Simulation summary

formula; space group; theory; result
ordered Sc0.4In0.4Al0.2N; R3m, no. 160; PET-OMAD-S (machine-learned potential); "cell volume (hexagonal axes) 334.2 Å³; number of atoms in the cell 30"
KMnBe3As3; P4mm; r²SCAN; cell volume V (Z = 2) 295.2 Å³
Sr2SO; P4/mmm; GGA-PBE; unit cell volume (4 atoms) 93.51 Å³
Li2In3Ge3; Imm2; GGA-PBEsol; conventional cell volume (16 atoms) 362.9 Å³
WMoRu5Ir intermetallic; P1, no. 1; MACE-MPA-0 (machine-learned potential); "volume of the unit cell (Z = 3) 348.8 Å³; volume per atom 14.53 Å³"
HfTiGe2O8; I-4m2; WC; "unit-cell volume (24 atoms) 266.4 Å³; volume per atom 11.10 Å³"
2H-WS2; P63/mmc; r2SCAN+rVV10; "unit-cell volume (6 atoms) 108.7 Å³; volume per atom 18.12 Å³"
vanadium tin sulfide VSnS4; C2/m, no. 12; r2SCAN+rVV10; cell volume (12 atoms) 248.0 Å³
EuCl2; Pnma; r²SCAN; "cell volume V 302.3 Å³; number of atoms in the cell 12"
Ge; I4/mmm, no. 139; GGA-PBEsol; "unit cell volume 194.8 Å³; number of atoms in the cell 8; volume per atom 24.35 Å³"
CoCuIn3; P3m1; SevenNet-0 (machine-learned potential); "cell volume 93.19 Å³; number of atoms in the cell 5; volume per atom 18.64 Å³"
B2Al3N5; R3m; PET-OMat-S (machine-learned potential); "unit-cell volume (hexagonal axes, Z = 3) 264.4 Å³; volume per atom 8.812 Å³"